Q: What does a photovoltaic cell's simulation (drift-diffusion, with HSE06's gap and AMSET on r²SCAN's bands) give for chalcopyrite LiInTe2 (light: 520, lifetime: 1, gap: HSE06, bands: semilocal)?
A: The cell efficiency under the laser at 520 nm is 57.6 %, the open-circuit voltage under the laser at 520 nm is 1.64 V, the short-circuit current per watt under the laser at 520 nm is 406 mA/W and the fill factor under the laser at 520 nm is 86 %.

Q: What does a photovoltaic cell's simulation (drift-diffusion, with HSE06's gap and AMSET on r²SCAN's bands) give for orthorhombic Ga1 Sc1 Te3 (Cmc2_1, #36)?
A: The cell efficiency under the laser at 520 nm is 10.1 %, the fill factor under the laser at 520 nm is 67 %, the short-circuit current per watt under the laser at 520 nm is 419 mA/W and the open-circuit voltage under the laser at 520 nm is 0.36 V.